Compound & Space group & Theory & Result \\
\hline
Zr4Nb2Au3C3 & C2/c & DFT (r2SCAN) & principal EFG component V$_{zz}$ at the Nb site 3.38 ×10²¹ V/m²; (V$_{xx}$ − V$_{yy}$)/V$_{zz}$ at the Nb site 0.08; magnitude of C$_{Q}$(Nb) 26.2 MHz; maximum niobium nuclear quadrupole resonance (NQR) frequency 4.36 MHz \\
PdSiTe$_{4}$ & C2/m & r²SCAN+rVV10 & principal EFG component V$_{zz}$ at the Pd site -1.75 ×10²¹ V/m²; (V$_{xx}$ − V$_{yy}$)/V$_{zz}$ at the Pd site 0.47; magnitude of C$_{Q}$(Pd) 28.0 MHz; maximum palladium nuclear quadrupole resonance (NQR) frequency 8.06 MHz; principal EFG component V$_{zz}$ at the Si site -1.42 ×10²¹ V/m²; (V$_{xx}$ − V$_{yy}$)/V$_{zz}$ at the Si site 0.14 \\
TiMg$_{3}$BaN$_{4}$ & Cm & DFT (r2SCAN) & principal EFG component V$_{zz}$ at the Ba site -7.88 ×10²¹ V/m²; (V$_{xx}$ − V$_{yy}$)/V$_{zz}$ at the Ba site 0.34; magnitude of C$_{Q}$(Ba) 45.0 MHz; maximum barium nuclear quadrupole resonance (NQR) frequency 22.9 MHz; principal EFG component V$_{zz}$ at the Ti site 4.59 ×10²¹ V/m²; (V$_{xx}$ − V$_{yy}$)/V$_{zz}$ at the Ti site 0.34 \\
Sn$_{2}$CdBaF$_{8}$ & P2/m & r²SCAN+rVV10 & principal EFG component V$_{zz}$ at the Ba site 8.57 ×10²¹ V/m²; (V$_{xx}$ − V$_{yy}$)/V$_{zz}$ at the Ba site 0.75; magnitude of C$_{Q}$(Ba) 48.9 MHz; maximum barium nuclear quadrupole resonance (NQR) frequency 26.6 MHz; principal EFG component V$_{zz}$ at the Cd site -17.1 ×10²¹ V/m²; (V$_{xx}$ − V$_{yy}$)/V$_{zz}$ at the Cd site 0.51 \\
Ga$_{4}$InRhY & P4/mmm & DFT (r2SCAN) & principal EFG component V$_{zz}$ at the Y site -2.61 ×10²¹ V/m²; (V$_{xx}$ − V$_{yy}$)/V$_{zz}$ at the Y site 0.00; principal EFG component V$_{zz}$ at the Rh site -0.77 ×10²¹ V/m²; (V$_{xx}$ − V$_{yy}$)/V$_{zz}$ at the Rh site 0.00; principal EFG component V$_{zz}$ at the In site 6.30 ×10²¹ V/m²; (V$_{xx}$ − V$_{yy}$)/V$_{zz}$ at the In site 0.00 \\
double perovskite FeNaCs$_{2}$Cl$_{6}$ & - & r²SCAN+U+rVV10 & principal EFG component V$_{zz}$ at the Cs site 0.00 ×10²¹ V/m²; principal EFG component V$_{zz}$ at the Na site 0.00 ×10²¹ V/m²; principal EFG component V$_{zz}$ at the Fe site -0.018 ×10²¹ V/m²; (V$_{xx}$ − V$_{yy}$)/V$_{zz}$ at the Fe site 0.00; principal EFG component V$_{zz}$ at the Cl site 11.1 ×10²¹ V/m²; (V$_{xx}$ − V$_{yy}$)/V$_{zz}$ at the Cl site 0.00 \\
ZrH2Cl6 & C2/c & r²SCAN+rVV10 & principal EFG component V$_{zz}$ at the Zr site -3.04 ×10²¹ V/m²; (V$_{xx}$ − V$_{yy}$)/V$_{zz}$ at the Zr site 0.05; magnitude of C$_{Q}$(Zr) 13.0 MHz; maximum zirconium nuclear quadrupole resonance (NQR) frequency 3.88 MHz; principal EFG component V$_{zz}$ at the H site 2.32 ×10²¹ V/m²; (V$_{xx}$ − V$_{yy}$)/V$_{zz}$ at the H site 0.02 \\
Ga$_{2}$In$_{2}$La & I4/mmm & DFT (r2SCAN) & principal EFG component V$_{zz}$ at the La site 5.09 ×10²¹ V/m²; (V$_{xx}$ − V$_{yy}$)/V$_{zz}$ at the La site 0.00; magnitude of C$_{Q}$(La) 25.4 MHz; maximum lanthanum nuclear quadrupole resonance (NQR) frequency 5.43 MHz; principal EFG component V$_{zz}$ at the In site -6.31 ×10²¹ V/m²; (V$_{xx}$ − V$_{yy}$)/V$_{zz}$ at the In site 0.00 \\